Calculated properties

compound & symmetry & method & result \\
\hline
yttrium nickel gallium germanide (YNiGa₃Ge) & No. 107 & r²SCAN & cell volume per atom 17 A^3/atom \\
Ni-Rh-Pt-Zn compound NiRhPtZn & No. 119 & r²SCAN with spin–orbit coupling & orbital magnetic moment of nickel with spins along c 0.076 μB \\